DFT results

Compound & Symmetry & System & Functional & Remark & Result \\
\hline
LaIr2B2(001) surface & #70 & outermost layer Ir, subsurface LaB2 & r²SCAN & - & tensile surface stress averaged over directions 1.3 N/m \\
Ti3Nb3GeSi2 & #189 & - & r²SCAN & - & quadrupole coupling size (Nb) 23.1 MHz; highest NQR line (Nb) 3.78 MHz; field gradient Vzz (Ge) -6.66 ×10²¹ V/m²; field gradient's asymmetry (Ge) 0.00; quadrupole coupling size (Ge) 31.6 MHz; highest NQR line (Ge) 5.26 MHz \\
Zn2VN3 & Cmc21 & Mo on V's site & HSE06 & further charges may be stable & transition level above valence band (+1/0) 2.23 eV; transition level below conduction band (+1/0) 0.12 eV \\
Li3Tb2DyS6 & C2/m & - & HSE06 & 4f levels left out & computed band gap 2.8 eV \\
MnFe5CoGe & #10 & - & HSE06 & - & density of states within about 0.4 eV of the Fermi level 0.383 states/eV per atom; spin polarisation near the Fermi level -40.90 %; largest spin moment on one atom 3.602 μB \\
Fr2KAlCl6 & Fm-3m & - & r²SCAN & doubtful & hole mass (harmonic mean over directions) 2.546 m_e \\
Ce2CoNiN & P4/mmm & - & MACE-MPA-0 (machine-learned potential) & - & volume 17 Å³ per atom \\
Cs2Sb4O11 & #12 & - & r²SCAN & - & hole mass (at 4° from the normal to the ab plane) 12 m_e; hole mass (along b) 16 m_e; hole mass (at 4° from a) 45 m_e \\
CuNiSn & #189 & - & PBEsol+DMFT & - & largest lasting moment of a d shell in the paramagnet 0.051 μB; largest instantaneous moment of a d shell 0.939 μB; mass enhancement of the quasiparticles 1.208 \\
MgHgSi2P4 & #82 & Al at the Si position, 2b (0, 0, 0.5) & r2SCAN with HSE06 band edges & - & transition level above valence band (0/-1) 0.16 eV; transition level below conduction band (0/-1) 2.04 eV \\
Ta7Sb2O & #139 & - & r²SCAN & - & density 13.50 g/cm³; energy above competing phases 215 meV/atom; cohesive energy 6.72 eV/atom; states at Fermi level 0.45 per eV per atom \\
Bi3InSb2Te9 & #8 & isolated sheet, 2 layers thick & SevenNet-0+D3(BJ) (machine-learned potential) & - & cleavage energy 0.4 J/m² \\
SrSe3 & #113 & lattice fixed to that of SrS3 & DD-r2SCANH & - & computed band gap 1.7 eV \\
SrAg2SnBr6 & #148 & - & r2SCAN+rVV10 & - & electron mass (in the ab plane) 0.59 m_e; electron mass (along c) 2.1 m_e \\
AgAuCl4 & #15 & Cl vacancy, 8f site at (0.14, 0.32, 0.65), in equilibrium with the host's decomposition products & r2SCAN+rVV10 with HSE06 band edges & - & formation energy with Fermi level at valence band top (charge 0) 1.15 eV; formation energy with Fermi level at valence band top (charge -1) 2.68 eV \\
CaPt2GaSi & #129 & - & r²SCAN & - & density of states within about 0.2 eV of the Fermi level 0.521 states/eV per atom \\